First-principles data

monoclinic Pd2AuGaO5 (P2_1/m, no. 11); PET-MAD, harmonic, at constant volume, on a structure that the potential relaxed and DFT didn't; harmonic heat capacity at 298 K by a learned potential 170.1 J/(mol K)
CaSc2O4 (Pnma); a learned potential, harmonic, at constant volume, on a structure that the potential relaxed and DFT didn't; harmonic heat capacity at 298 K by a learned potential 134.4 J/(mol K)